DFT results

DFT-r2SCAN gives Al3PdSn2Y3 (P-62m, #189) a λ_dip (reflectance) of 570 nm and a reflectance at the dip minimum of 48 %.
DFT-r2SCAN gives NbPdPtRu (Pmmm, #47) a λ_dip (reflectance) of 480 nm and a reflectance at the dip minimum of 61 %.
DFT-r2SCAN predicts that Ba2MgAg3As4 (P-4m2) has a λ_dip (reflectance) of 730 nm and a reflectance at the dip minimum of 26 %.
DFT-r2SCAN predicts that Ti2CoNi (P4/mmm) has a λ_dip (reflectance) of 560 nm and a reflectance at the dip minimum of 41 %.
DFT-r2SCAN predicts that BaIr3Ge2 (P6/mmm) has a λ_dip (reflectance) of 660 nm and a reflectance at the dip minimum of 60 %.
DFT-r2SCAN gives AlCa12Cu6 (Im-3, #204) a λ_dip (reflectance) of 660 nm and a reflectance at the dip minimum of 63 %.
DFT-r2SCAN predicts that Cu5Mg2Ni (P4/mmm, #123) has a λ_dip (reflectance) of 400 nm and a reflectance at the dip minimum of 44 %.
DFT-r2SCAN gives AlB2-type DyGa2 a λ_dip (reflectance) of 440 nm and a reflectance at the dip minimum of 43 %.
DFT-r2SCAN gives Al3Ca2Rh (P63/mmc, #194) a λ_dip (reflectance) of 530 nm and a reflectance at the dip minimum of 52 %.
DFT-r2SCAN predicts that Al3BaCo2Ga6 (P6/mmm, #191) has a λ_dip (reflectance) of 400 nm and a reflectance at the dip minimum of 55 %.
DFT-r2SCAN gives BaNi2Sn2 (C2/m) a λ_dip (reflectance) of 450 nm and a reflectance at the dip minimum of 34 %.
DFT-r2SCAN predicts that Pt2SrTiZn (I-4m2, #119) has a λ_dip (reflectance) of 540 nm and a reflectance at the dip minimum of 41 %.
DFT-r2SCAN predicts that Al9LaY2 (R-3m, #166) has a λ_dip (reflectance) of 410 nm and a reflectance at the dip minimum of 61 %.
r2SCAN+rVV10 predicts that Ba2IZn2 (R-3m, #166) has a λ_dip (reflectance) of 440 nm and a reflectance at the dip minimum of 19 %.
DFT-r2SCAN predicts that NP3S4Sc8 (R-3m, #166) has a λ_dip (reflectance) of 670 nm and a reflectance at the dip minimum of 16 %.
DFT-r2SCAN gives CRu2SiTh (Cmcm, #63) a λ_dip (reflectance) of 600 nm and a reflectance at the dip minimum of 48 %.
DFT-r2SCAN gives ScAgAu4 (C2/m) a λ_dip (reflectance) of 440 nm and a reflectance at the dip minimum of 39 %.
DFT-r2SCAN gives C2Ga2NbTa3 (P3m1, #156) a λ_dip (reflectance) of 520 nm and a reflectance at the dip minimum of 46 %.
DFT-r2SCAN predicts that Mg4RhCu (P4/mmm) has a λ_dip (reflectance) of 610 nm and a reflectance at the dip minimum of 61 %.
DFT-r2SCAN gives Ag2RhGa (P4/mmm) a λ_dip (reflectance) of 400 nm and a reflectance at the dip minimum of 44 %.
r2SCAN+rVV10 gives SeTe2Y (Cmcm, #63) a λ_dip (reflectance) of 420 nm and a reflectance at the dip minimum of 27 %.
DFT-r2SCAN gives Cu6GeIn (Pmm2, #25) a λ_dip (reflectance) of 580 nm and a reflectance at the dip minimum of 45 %.
DFT-r2SCAN gives Ga8Y3Zn3 (Immm, #71) a λ_dip (reflectance) of 600 nm and a reflectance at the dip minimum of 60 %.
r2SCAN+rVV10 predicts that AgBaTe2 (P4/nmm, #129) has a λ_dip (reflectance) of 640 nm and a reflectance at the dip minimum of 13 %.